First-principles data

[r²SCAN+U] Mn₂O₃F (Amm2, #38): E_hull = 46 meV per atom, electronic density of states at the Fermi level N(EF) = 0.10 per eV per atom, unrenormalised electronic heat capacity coefficient = 1.44 mJ/(mol K²), mass density = 4.89 g/cm3
[DFT-r2SCAN] BaInSi (Imma, #74): E_hull = 53 meV per atom, E_coh per atom = 3.54 eV atom⁻¹, electronic density of states at the Fermi level N(EF) = 0.33 per eV per atom, unrenormalised electronic heat capacity coefficient = 2.31 mJ/(mol K²), mass density = 5.35 g/cm3